| formula | symmetry | system | theory | largest on-site spin moment [Bohr magnetons] |
|---|---|---|---|---|
| In3GaP3As | Amm2 | neutral Ga-on-As antisite, 32-atom cell | HLE16 | 0.399 |